Simulation summary

Task: estimate the r²SCAN+U result for NaCuNiF6 (space group Pc, No. 7).
Answer: cell volume 211.1 Å³, number of atoms in the cell 18 and volume per atom 11.73 Å³

Q: What does LDA give for WMo (space group Cmmm, No. 65)?
A: The cell volume is 61.29 Å³ and the number of atoms in the cell is 4.

Q: What does r2SCAN give for TaMoCo5Al (space group Amm2, No. 38)?
A: The cell volume is 190.9 Å³ and the number of formula units Z is 2.

Q: What does PBEsol+D3(BJ) give for GaInS3 (space group R-3)?
A: The cell volume (hexagonal axes, 30 atoms) is 594.1 Å³.

Task: estimate the PBEsol result for Ta6AsP5 (space group P-62m).
Answer: cell volume (12 atoms) 188.0 Å³

Task: estimate the r²SCAN+rVV10 result for La2MgAs2 (space group P4/mbm, No. 127).
Answer: cell volume 258.2 Å³ and number of formula units Z 2

Task: estimate the r²SCAN+rVV10 result for Ca2ZnP2 (space group Cmc21, No. 36).
Answer: cell volume 434.2 Å³ and number of formula units Z 4

Task: estimate the HSE06 result for Cs2Ge2O3Se2 (space group P-43m).
Answer: cell volume (Z = 2) 597.4 Å³

Task: estimate the r2SCAN result for MnCo3 (space group Immm, No. 71).
Answer: cell volume 184.6 Å³ and number of formula units Z 4

Q: What does GAM give for HfPd3Zn2 (space group P4/mmm, No. 123)?
A: The cell volume is 98.28 Å³, the number of formula units Z is 1 and the volume per atom is 16.38 Å³.

Task: estimate the PET-OMAD-S (machine-learned potential) result for W2GeSi3 (space group Amm2).
Answer: cell volume 165.1 Å³, number of formula units Z 2 and volume per atom 13.76 Å³

Q: What does r2SCAN give for Gd3AgGeS7 (space group P63)?
A: The cell volume is 511.4 Å³, the number of formula units Z is 2 and the volume per atom is 21.31 Å³.

Q: What does AM05 give for BeZnS2 (space group P3m1, No. 156)?
A: The cell volume (Z = 1) is 66.99 Å³ and the volume per atom is 16.75 Å³.

Q: What does PET-OMat-S (machine-learned potential) give for Au4InSn (space group R3)?
A: The cell volume (hexagonal axes) is 371.5 Å³ and the number of atoms in the cell is 18.

Task: estimate the r2SCAN result for AgIn3As2Te2 (space group P-4m2, No. 115).
Answer: cell volume 249.4 Å³ and number of formula units Z 1

Task: estimate the BEEF-vdW result for Pb7SnSe8 (space group Fm-3m, No. 225).
Answer: cell volume (64 atoms) 1963 Å³

Q: What does PBEsol give for Mo2Si (space group P-62m, No. 189)?
A: The cell volume (Z = 3) is 129.2 Å³ and the volume per atom is 14.36 Å³.

Task: estimate the r2SCAN result for Er3Os4Ge13 (space group Pm-3n, No. 223).
Answer: cell volume 727.2 Å³, number of atoms in the cell 40 and volume per atom 18.18 Å³

Task: estimate the PET-OMat-S (machine-learned potential) result for Na2PbI4 (space group Cmmm, No. 65).
Answer: cell volume (Z = 2) 570.0 Å³

Q: What does r²SCAN+D3(BJ)-ATM+SOC give for ReSTe (space group P63mc, No. 186)?
A: The cell volume (6 atoms) is 125.8 Å³.

Q: What does PBEsol give for Ta2Pt (space group I4/mmm, No. 139)?
A: The cell volume (6 atoms) is 99.59 Å³.

Q: What does r2SCAN give for RbSnAlF6 (space group P1, No. 1) (remark: doubtful)?
A: The cell volume (9 atoms) is 140.9 Å³ and the volume per atom is 15.65 Å³.

Q: What does r²SCAN+rVV10 give for cubic perovskite PbSnO3?
A: The cell volume is 67.43 Å³ and the number of atoms in the cell is 5.

Task: estimate the r²SCAN0 result for cubic perovskite RbBeF3.
Answer: cell volume (5 atoms) 54.10 Å³